Computed values

| compound | symmetry | theory | result |
|---|---|---|---|
| SrPdAs2 | Cmcm | r2SCAN | unscreened Drude plasma energy 4.47 eV; minimum unscreened plasma energy over polarizations 2.47 eV; first (lowest) plasmon energy 12.61 eV; quasi-static Q$_{LSPR}$ (−ε$_{1}$/ε$_{2}$) at 633 nm 0.43; α$_{s}$ (opaque sample) 43 %; luminous transmittance T$_{lum}$ for a 10 nm thin film 49 % |
| RuMoV | P4/nmm | r2SCAN | unscreened Drude plasma energy 4.89 eV; minimum unscreened plasma energy over polarizations 4.38 eV; first (lowest) plasmon energy 10.93 eV; quasi-static Q$_{LSPR}$ (−ε$_{1}$/ε$_{2}$) at 633 nm 0.14; α$_{s}$ (opaque sample) 32 %; luminous transmittance T$_{lum}$ for a 10 nm thin film 10 % |
| In$_{3}$PdY$_{3}$Ge$_{2}$ | P$\bar{6}$2m | r2SCAN | unscreened Drude plasma energy 3.25 eV; minimum unscreened plasma energy over polarizations 2.98 eV; first (lowest) plasmon energy 13.53 eV; α$_{s}$ (opaque sample) 47 %; luminous transmittance T$_{lum}$ for a 10 nm thin film 21 %; hyperbolic bandwidth 0.00 eV |
| CrWB | Pnma | r2SCAN | unscreened Drude plasma energy 4.46 eV; minimum unscreened plasma energy over polarizations 4.02 eV; α$_{s}$ (opaque sample) 39 %; luminous transmittance T$_{lum}$ for a 10 nm thin film 21 %; hyperbolic bandwidth 0.00 eV; interband ε$_{2}$ averaged over 800–2500 nm 51 |
| Mo$_{3}$W$_{8}$Ta | C2/m | r2SCAN | unscreened Drude plasma energy 6.82 eV; minimum unscreened plasma energy over polarizations 6.71 eV; first (lowest) plasmon energy 10.53 eV; α$_{s}$ (opaque sample) 37 %; luminous transmittance T$_{lum}$ for a 10 nm thin film 17 %; hyperbolic bandwidth 0.00 eV |
| Au3Sn2Sb | C2/c | r2SCAN | unscreened Drude plasma energy 4.41 eV; minimum unscreened plasma energy over polarizations 3.59 eV; first (lowest) plasmon energy 11.42 eV; quasi-static Q$_{LSPR}$ (−ε$_{1}$/ε$_{2}$) at 633 nm 0.54; α$_{s}$ (opaque sample) 36 %; luminous transmittance T$_{lum}$ for a 10 nm thin film 25 % |
| Ca3Au8Sn | R3m | r2SCAN | unscreened Drude plasma energy 3.04 eV; minimum unscreened plasma energy over polarizations 2.93 eV; first (lowest) plasmon energy 9.30 eV; quasi-static Q$_{LSPR}$ (−ε$_{1}$/ε$_{2}$) at 633 nm 0.73; α$_{s}$ (opaque sample) 33 %; luminous transmittance T$_{lum}$ for a 10 nm thin film 33 % |
| InSc | P4/mmm | r2SCAN | unscreened Drude plasma energy 4.05 eV; minimum unscreened plasma energy over polarizations 3.81 eV; first (lowest) plasmon energy 13.07 eV; α$_{s}$ (opaque sample) 47 %; luminous transmittance T$_{lum}$ for a 10 nm thin film 26 %; hyperbolic bandwidth 0.00 eV |
| PtTaZr$_{2}$ | P4/mmm | r2SCAN | unscreened Drude plasma energy 5.47 eV; minimum unscreened plasma energy over polarizations 4.34 eV; first (lowest) plasmon energy 17.98 eV; quasi-static Q$_{LSPR}$ (−ε$_{1}$/ε$_{2}$) at 633 nm 0.38; α$_{s}$ (opaque sample) 35 %; luminous transmittance T$_{lum}$ for a 10 nm thin film 20 % |
| Y$_{6}$CaTe$_{8}$ | Fm$\bar{3}$m | r2SCAN+rVV10 | unscreened Drude plasma energy 4.00 eV; first (lowest) plasmon energy 15.82 eV; α$_{s}$ (opaque sample) 62 %; luminous transmittance T$_{lum}$ for a 10 nm thin film 84 %; interband ε$_{2}$ averaged over 800–2500 nm 2.7 |
| Al$_{9}$MgSc$_{2}$ | P4/mmm | r2SCAN | unscreened Drude plasma energy 5.61 eV; minimum unscreened plasma energy over polarizations 5.24 eV; first (lowest) plasmon energy 15.32 eV; quasi-static Q$_{LSPR}$ (−ε$_{1}$/ε$_{2}$) at 633 nm 0.09; α$_{s}$ (opaque sample) 33 %; luminous transmittance T$_{lum}$ for a 10 nm thin film 10 % |
| Sc$_{4}$PTe$_{2}$Se | P2/m | r2SCAN | unscreened Drude plasma energy 3.00 eV; minimum unscreened plasma energy over polarizations 2.02 eV; first (lowest) plasmon energy 17.37 eV; α$_{s}$ (opaque sample) 59 %; luminous transmittance T$_{lum}$ for a 10 nm thin film 51 %; hyperbolic bandwidth 0.53 eV |
| ZrTi2AgC | P4/mmm | r2SCAN | unscreened Drude plasma energy 3.09 eV; minimum unscreened plasma energy over polarizations 3.01 eV; first (lowest) plasmon energy 9.29 eV; α$_{s}$ (opaque sample) 50 %; luminous transmittance T$_{lum}$ for a 10 nm thin film 22 %; hyperbolic bandwidth 0.00 eV |
| SnAu$_{4}$Ba$_{2}$Sb$_{3}$ | P$\bar{4}$m2 | r2SCAN+rVV10 | unscreened Drude plasma energy 3.51 eV; minimum unscreened plasma energy over polarizations 2.49 eV; first (lowest) plasmon energy 11.44 eV; α$_{s}$ (opaque sample) 45 %; luminous transmittance T$_{lum}$ for a 10 nm thin film 28 %; hyperbolic bandwidth 0.00 eV |
| Zr2IrSi2 | C2/m | r2SCAN | unscreened Drude plasma energy 2.84 eV; minimum unscreened plasma energy over polarizations 2.40 eV; first (lowest) plasmon energy 19.13 eV; α$_{s}$ (opaque sample) 49 %; luminous transmittance T$_{lum}$ for a 10 nm thin film 23 %; hyperbolic bandwidth 0.00 eV |
| Pd3Au2Ga | Cmmm | r2SCAN | unscreened Drude plasma energy 5.17 eV; minimum unscreened plasma energy over polarizations 4.10 eV; quasi-static Q$_{LSPR}$ (−ε$_{1}$/ε$_{2}$) at 633 nm 0.40; α$_{s}$ (opaque sample) 34 %; luminous transmittance T$_{lum}$ for a 10 nm thin film 28 %; hyperbolic bandwidth 0.00 eV |